First-principles data

Task: estimate the r2SCAN+rVV10 result for C<sub>16</sub>H<sub>15</sub>NO<sub>4</sub>S (P-1, #2).
Answer: E<sub>f</sub> -0.20 eV/atom